DFT results

Compound & Symmetry & Theory & Result \\
\hline
Co4Rh7Zn2Ga6Ge & P4/mmm, #123 & r2SCAN & cell volume V (Z = 1) 261.0 Å³ \\
Fe4Co5Ge & C2/m, #12 & r2SCAN & cell volume V 231.2 Å³; number of atoms in the cell 20 \\
zinc-blende GaP & - & PBEsol & cell volume V 160.9 Å³; number of atoms in the cell 8; volume per atom 20.11 Å³ \\
Ti2NbSe6 & R-3, #148 & r2SCAN+D3(BJ) & cell volume V (hexagonal axes, Z = 3) 588.9 Å³; volume per atom 21.81 Å³ \\
Y3InN4 & R-3m, #166 & MACE-MPA-0 (machine-learned potential) & cell volume V (hexagonal axes) 345.3 Å³; number of formula units Z 3 \\
Nb2RhAl3 & P63/mmc, #194 & PET-OMat-S (machine-learned potential) & cell volume V 188.3 Å³; number of formula units Z 2 \\
Ru2CuAl & P2/m & PBEsol & cell volume V 52.33 Å³; number of formula units Z 1; volume per atom 13.08 Å³ \\
Lu5In3 & P63/mcm & optB86b-vdW & cell volume V (16 atoms) 421.4 Å³ \\
Ti7F27 & P1 & r2SCAN+U+rVV10 & cell volume V 520.5 Å³; number of atoms in the cell 34 \\
Ba2SrSn3O9 & P4/mmm, #123 & PBEsol & cell volume V (15 atoms) 207.4 Å³; volume per atom 13.83 Å³ \\
RbAgO & I4/mmm, #139 & PET-OMAD-S+D3(BJ) (machine-learned potential) & cell volume V 540.5 Å³; number of formula units Z 8 \\
diamond (C) & - & GFN1-xTB (tight binding) & cell volume V 44.53 Å³; number of atoms in the cell 8; volume per atom 5.566 Å³ \\
Cs4(CN)I3 & Cm, #8 & r2SCAN & cell volume V (Z = 2) 744.5 Å³ \\
In2Ga2P3As & Pmm2, #25 & PBEsol & cell volume V 186.2 Å³; number of formula units Z 1 \\
Ce2Mn2Fe15 & R-3m, #166 & PBE & cell volume V (hexagonal axes) 754.7 Å³; number of formula units Z 3 \\
NbVO4 & I41md, #109 & r2SCAN & cell volume V 264.2 Å³; number of formula units Z 4 \\